compound; symmetry; method; D(E_F) [per eV per atom]
Pd7Te4; P21212; r2SCAN; 0.45
tetragonal Pd5Cu2Bi; I4/mmm; r2SCAN; 0.55
La8RhAu5; I-4; r2SCAN; 1.23
monoclinic MnCuAu6; C2/m; r2SCAN; 0.32
monoclinic Sc4Mg5Pd2; P2/m; r2SCAN; 0.70
orthorhombic La3Y2Ag3; Immm; r2SCAN; 1.01
Er2Co3Si5; C2/c; r2SCAN; 0.37
rhombohedral ZnZr4S8; R-3m; r2SCAN; 0.46